Simulation summary

Crystal	Symmetry	Case	Method	Remark	Result
Nb2V4Ge3C3	No. 15	-	DFT (r2SCAN)	-	electric field gradient V_zz at Nb -1.42 ×10²¹ V/m²; Nb quadrupolar asymmetry parameter η_Q 0.27; modulus of the niobium nuclear quadrupole coupling e²Qq/h 11.0 MHz; highest pure quadrupole resonance frequency of niobium 1.82 MHz
Na2TlYBr6	No. 146	-	r²SCAN+rVV10	-	ΔE(VB1–VB2) 0.59 eV
Sr2ScWO6	R-3	-	r²SCAN+U	-	electric field gradient V_zz at Sr 2.19 ×10²¹ V/m²; Sr quadrupolar asymmetry parameter η_Q 0.02; modulus of the strontium nuclear quadrupole coupling e²Qq/h 16.2 MHz; highest pure quadrupole resonance frequency of strontium 2.70 MHz; electric field gradient V_zz at Sc 0.58 ×10²¹ V/m²; Sc quadrupolar asymmetry parameter η_Q 0.01
Cs2BH4	P21/m	-	r²SCAN+rVV10	-	reflectance (λ = 450 nm) 1 %; reflectance (λ = 550 nm) 4 %; reflectance (λ = 633 nm) 14 %; reflectance (λ = 650 nm) 15 %
TaNb3Pt	No. 8	-	PET-OMat-S (machine-learned potential)	-	cell volume per atom 17.7 Å3/atom
ordered Mg0.5Zn0.25Cd0.25Se	No. 82	-	DFT (r2SCAN)	-	minimum optical phonon frequency ω_min at the Γ point (imaginary modes negative) 63.21 cm-1; average ε_∞ 5.178; long-wavelength index of refraction (isotropic average) 2.275; optical birefringence (extraordinary minus ordinary) 0.010
Nd3ReO7	No. 63	-	r²SCAN and HSE06	has imaginary modes	high-frequency dielectric constant ε_∞ 4.72; refractive index 2.17; optical anisotropy Δn 0.069; sub-bandgap reflectance 0.137; optical polarizability 20.4 Å³ per formula unit; highest LO frequency of the IR-active modes 708 cm-1
BePd on 6H-SiC(000-1)	-	-	r²SCAN with HSE06 band edges	this method failed its lab check	φ_Bn 0.98 eV; φ_Bp 1.93 eV
Bi2Ru2O7	No. 227	-	DFT (r2SCAN)	-	magnetic moment per atom 0.00 μB/atom
monoclinic HfO2	-	W–C complex (W_Hf–C_O)	DFT (r2SCAN)	C_O–W_Hf can rearrange into a lower defect	energy of the lowest-lying structure found with net charge 0 and pair distance 3.57 Å, referenced to the closest pair 3.48 eV; energy of the lowest-lying structure found with net charge 0 and pair distance 3.73 Å, referenced to the closest pair 3.62 eV; energy of the lowest-lying structure found with net charge 0 and pair distance 3.92 Å, referenced to the closest pair 3.34 eV; energy of the lowest-lying structure found with net charge 0 and pair distance 4.28 Å, referenced to the closest pair 3.56 eV; energy of the lowest-lying structure found with net charge 0 and pair distance 4.52 Å, referenced to the closest pair 3.42 eV; energy of the lowest-lying structure found with net charge 0 and pair distance 4.77 Å, referenced to the closest pair 3.52 eV
KHg2	No. 74	-	DFT (r2SCAN)	-	worst-axis resistivity scaling figure of merit ρ_0 × λ 22.0 ×10⁻¹⁶ Ω m²
Ga7P4As3	No. 160	-	DFT (PBEsol)	-	direction-averaged hole mass m_h (harmonic mean) 0.176 m₀
Ti6Al3C2N	No. 8	-1.2% (010) biaxial strain	DFT (r2SCAN)	-	maximum distance from C to its first-shell neighbors 2.102 angstrom; perpendicular strain ε_⊥ along the (010) normal 0.567 %
TaCo3Ga2	No. 123	-	DFT (r2SCAN)	-	largest local spin moment inside an integration sphere 1.30 μB
Rb2CaHgF6	No. 164	-	DFT (r2SCAN)	-	calculated VBM–CBM gap 3.88 eV
SrPd6Si6	No. 72	-	DFT (r2SCAN)	-	bare conduction-electron plasma energy E_p 3.02 eV; smallest principal value of unscreened ħω_p 2.81 eV; lowest volume plasmon energy E_p 17.29 eV; opaque-surface solar absorptance α_sol 45 %; T_vis of a 10 nm film 25 %; hyperbolic window width 0.00 eV